At the r2SCAN level, Gd2Si2O7 (P-1) (remark: without LO-TO splitting) shows a top optical phonon of 1026 cm-1.
According to PBEsol+D3(BJ), RbSrCaO6I (No. 146) (at 10 GPa) has a computed smallest direct gap of 3.792 eV.
At the HSE06 level, Pb2CaS3 (No. 164) shows a computed smallest direct gap of 1.708 eV.
According to r2SCAN, a random substitutional alloy of Ta0.75Ti0.25Fe2 (No. 194) has a volume of 13 Å³/atom.
At the r2SCAN+rVV10 shifted to the HSE06 gap level, Y2AtCl2 (No. 12) shows a refractive index at 589 nm (along b) of 1.39, a refractive index at 589 nm (at 7° from a) of 1.99 and a refractive index at 589 nm (nearly perpendicular to the ab plane) of 3.35.
According to WC, CuAg3Au3In5 (P3m1) has a density of states within about 0.4 eV of the Fermi level of 0.372 states/eV per atom.
At the r2SCAN level, Gd4Ga2O9 (No. 14) (600 K) shows a lattice thermal conductivity within one 100 nm grain (a) of 1.5 W/(m K), a lattice thermal conductivity within one 100 nm grain (b) of 1.2 W/(m K) and a lattice thermal conductivity within one 100 nm grain (c) of 1.2 W/(m K).
According to r2SCAN with HSE06 band edges, ruthenium in contact with InAlAs2(110) (remark: this method failed a lab check: a barrier's change between two contacts on one III–V crystal; this method failed a lab check: a barrier's change between two nitrides or other such compounds on Si or Ge) has an electron barrier of 0.202 eV and a hole barrier of 1.16 eV.
At the r2SCAN+rVV10 level, AgCuHgSnTe4 (No. 82) shows a rms displacement along one axis at 0 K (Ag) of 0.053 Å, a rms displacement along one axis at 0 K (Cu) of 0.054 Å, a rms displacement along one axis at 0 K (Hg) of 0.047 Å, a rms displacement along one axis at 0 K (Sn) of 0.041 Å and a rms displacement along one axis at 0 K (Te) of 0.042 Å.
At the r2SCAN level, Sr2MgPt3Zn4 (No. 115) shows a states at the Fermi level per eV per atom of its element (Sr 4d) of 0.49, a states at the Fermi level per eV per atom of its element (Pt 5d) of 0.22 and a states at the Fermi level per eV per atom of its element (Zn 3d) of 0.009.
At the HSE06 level, YInOTe2 (No. 129) (keeping the YInOSe2 lattice) shows a computed band gap of 0.0 eV.
According to HSE06, a Ca_Hf center in a-Hf0.1667Si0.1667O0.6667 (remark: this method missed its lab check; a learned potential made the glass; only 3 of 6 sites gave a value) has a standard deviation over sites of the vertical level above valence band (charge -2 to -1) of 0.05 eV.
According to r2SCAN, Sr2CaNpN4 (No. 42) has a quadrupole coupling size (Ca) of 10.4 MHz and a highest NQR line (Ca) of 2.22 MHz.
At the DD-RSH-CAM level, a N_S center in AgMg2GaS4 (No. 121) shows a transition level above valence band (0/-1) of 1.52 eV and a transition level below conduction band (0/-1) of 2.59 eV.
At the r2SCAN+rVV10 level, Sc2HfSe5 (No. 12) shows a mean surface energy of the equilibrium shape of 0.51 J/m², a share of the equilibrium shape on its main form of face of 43 %, a flatness of the equilibrium shape of 1.97, an elongation of the equilibrium shape of 1.07, a sphericity of the equilibrium shape of 0.82 and a formation energy of a 5 nm particle of -1.665 eV per atom.
According to HSE06 with spin–orbit coupling, Ag2GeSe2S (No. 36) has a undoped Seebeck coefficient (600 K) of -646 μV/K and a undoped Seebeck coefficient (900 K) of -431 μV/K.